First-principles data

At the r2SCAN+U level, K<sub>3</sub>Cr<sub>3</sub>TiO<sub>8</sub> in R-3m shows a Curie-Weiss temperature θ<sub>CW</sub> of -39 K.
According to r2SCAN+rVV10, Cu<sub>2</sub>SnTe<sub>2</sub>Se in Imm2 has a volumetric mass density of 6.07 g cm⁻³, a decomposition energy (negative if stable) of 27 meV atom⁻¹, a cohesion energy of 3.44 eV/atom and a density of states at the Fermi energy of 0.15 per eV per atom.
At the r2SCAN with HSE06 band edges level, N on the O site in ordered Ga<sub>0.25</sub>Al<sub>1.75</sub>O<sub>3</sub> in R-3 (at (0.0, 0.16, 0.25), Wyckoff 18f) shows a (-/0) thermodynamic transition level above the valence band edge of 3.00 eV and a (-/0) thermodynamic transition level below the conduction band edge of 4.40 eV.
According to DFT (PBEsol), Ba<sub>4</sub>Ge<sub>3</sub>O<sub>10</sub> in I4/mmm has a softest optical mode frequency at q = 0 (negative if unstable) of 64.70 cm-1.
According to r2SCAN meta-GGA, Rb2TlGaTe4 in I-42m has a cell volume per atom of 37 Å³ per atom.
According to r2SCAN with HSE06's shift, a-Hf-Si-Nb-O (cation ratio Hf:Si:Nb = 51:27:22) (remark: a learned potential made the glass) has a theoretical E<sub>g</sub> (Tauc) of 4.451 eV and a n(633 nm) of 1.954.
According to PET-OMat-S (machine-learned potential), the (010) surface of HfZrGe2 in Pmc21 (5.3 Å film) has an E<sub>surf</sub> of 1.8 J/m^2.
According to r2SCAN meta-GGA, ZrCo4Ag in F-43m has a Drude plasma energy ħΩ_p of 3.90 eV, an rms Fermi velocity ⟨v_F²⟩^(1/2) of 2.72 ×10⁵ m/s, a resistivity–mean free path product (ρλ) of 10.4 ×10⁻¹⁶ Ω m² and a degree of spin polarization of the current of 36 %.
At the r2SCAN meta-GGA level, TiPd<sub>4</sub>Pt in Cmmm shows an electric field gradient V<sub>zz</sub> at Ti of 0.43 ×10²¹ V/m², a Ti-site field-gradient asymmetry parameter of 0.04, a Ti quadrupolar coupling magnitude of 2.56 MHz and a highest ν<sub>NQR</sub>(Ti) of 0.549 MHz.
At the r2SCAN meta-GGA level, SrWN<sub>3</sub> in C2/m shows a phonon contribution to the Helmholtz free energy (T = 50 K) of 70 meV atom⁻¹, a phonon contribution to the Helmholtz free energy (T = 100 K) of 68 meV atom⁻¹, a phonon contribution to the Helmholtz free energy (T = 200 K) of 57 meV atom⁻¹, a phonon contribution to the Helmholtz free energy (T = 298 K) of 39 meV atom⁻¹, a phonon contribution to the Helmholtz free energy (T = 600 K) of -53 meV atom⁻¹ and a phonon contribution to the Helmholtz free energy (T = 1000 K) of -228 meV atom⁻¹.
At the r2SCAN meta-GGA level, the RbGaSbH(11-20) surface in P3m1 (film thickness 8.7 Å) shows an E<sub>surf</sub> of 0.4 J/m^2.
Experimentally, CaAl2Si6O16·5H2O (P21) has a refractive index of 1.498 (goosecreekite, at 589 nm). According to r2SCAN shifted to the HSE06 gap, goosecreekite (CaAl<sub>2</sub>Si<sub>6</sub>O<sub>16</sub>·5H<sub>2</sub>O) has a refractive index n (λ → ∞) of 1.49, a high-frequency dielectric constant of 2.22, a refractive index n (λ = 589 nm) of 1.50, a birefringence Δn at long wavelengths of 0.009, a double refraction for 589 nm light of 0.009 and an Abbe value of 84.
At the r2SCAN+rVV10 level, amorphous Al34Ti13Te53 oxide (remark: a learned potential made the glass; this method failed its lab check; its conductivities tend to be low) shows a κ<sub>AF</sub> at 100 K of 0.330 W/mK, a κ<sub>AF</sub> at 150 K of 0.451 W/mK, a κ<sub>AF</sub> at 200 K of 0.538 W/mK, a κ<sub>AF</sub> at 250 K of 0.602 W/mK, a κ<sub>AF</sub> at 400 K of 0.709 W/mK and a κ<sub>AF</sub> at 500 K of 0.744 W/mK.
According to r2SCAN meta-GGA, InGeTe<sub>2</sub> in R-3m has a lattice parameter a of 4.307 angstrom, a lattice parameter c of 21.16 angstrom, a volumetric mass density of 6.487 g cm⁻³, an average nearest-neighbor distance ⟨d<sub>NN</sub>⟩ of 3.024 angstrom and a shortest interatomic contact of 3.000 angstrom.
According to r2SCAN meta-GGA, SrMgCuGa<sub>2</sub> in Imm2 has a reflection dip wavelength λ<sub>dip</sub> of 650 nm and a R at the reflectance dip of 55 %.
According to DFT (PBEsol), Cd5SSeTe3 in R3m has a softest optical mode frequency at q = 0 (negative if unstable) of 20.89 cm-1.
According to r2SCAN meta-GGA, ScHf<sub>2</sub>Ru<sub>3</sub> in P4/mmm has a bulk modulus B of 190 GPa.
At the HSE06 hybrid DFT level, Sr<sub>2</sub>EuRhO<sub>6</sub> in P2<sub>1</sub>/c shows a theoretical band-gap energy of 0.8 eV.
According to PBE0, the Ge–F complex (Ge<sub>Y</sub>–F<sub>O</sub>) in cubic Y<sub>2</sub>O<sub>3</sub> in Ia-3 has a complex binding energy (F<sub>O</sub><sup>+</sup> + Ge<sub>Y</sub><sup>+</sup> -> (F<sub>O</sub>-Ge<sub>Y</sub>)<sup>2+</sup>, isolated defects minus complex) of 0.27 eV, a complex binding energy (F<sub>O</sub><sup>+</sup> + Ge<sub>Y</sub><sup>-</sup> -> (F<sub>O</sub>-Ge<sub>Y</sub>)<sup>0</sup>, isolated defects minus complex) of 1.00 eV, a complex binding energy (F<sub>O</sub><sup>0</sup> + Ge<sub>Y</sub><sup>-</sup> -> (F<sub>O</sub>-Ge<sub>Y</sub>)<sup>-</sup>, isolated defects minus complex) of 1.37 eV and a complex binding energy (F<sub>O</sub><sup>-</sup> + Ge<sub>Y</sub><sup>-</sup> -> (F<sub>O</sub>-Ge<sub>Y</sub>)<sup>2-</sup>, isolated defects minus complex) of 1.43 eV.
Experiment gives GaSb (F-43m) a zone-centre TO phonon of 230 cm⁻¹ (300 K). According to DFT (PBEsol), GaSb has a TO phonon frequency at Γ of 220 cm-1.
At the r2SCAN+rVV10 level, V (110) deposited on bixbyite-type Y<sub>2</sub>O<sub>3</sub> (110) (remark: this method failed a lab check: a work of adhesion's change between two substrates) shows an ideal work of separation (W<sub>sep</sub>) of 1.72 J/m^2, a work of adhesion (capped at twice the metal surface energy) of 1.72 J/m^2 and a wetting angle of 114 degrees.
According to r2SCAN+rVV10, Bi<sub>9</sub>I<sub>2</sub> in P2<sub>1</sub>/m has a D(E<sub>F</sub>) of 0.26 per eV per atom.
At the r2SCAN+rVV10 level, Cs<sub>2</sub>LiScBr<sub>6</sub> in R-3m shows an average electron effective mass of 5.90 m₀.
At the r2SCAN meta-GGA level, YAg<sub>6</sub>Al<sub>2</sub> in P4/mmm shows a perceptual lightness L* of 87, a colour parameter a* of 0.00, a CIELAB b* of 12 and a C* value in CIELAB color space of 12.